Compound  Space group  Method  Remark  Result
silver niobium selenide (AgNbSe3)  Cmcm  DFT (r2SCAN)  -  magnetic moment 0.00 μB per formula unit
Rb3NaCuSiAs3  P-6  r²SCAN+rVV10  -  total magnetic moment per formula unit 0.00 Bohr magnetons
four-layer hexagonal barium ruthenate  -  DFT (r2SCAN)  -  magnetic moment 0.00 μB per formula unit
lead iron sulfide (PbFe2S3)  Cmcm  DFT (r2SCAN)  another spin order may be lower  magnetic moment 4.56 μB/formula unit